According to r²SCAN, TiSi2/InP(110) has an interfacial energy γ of 1.30 J/m^2.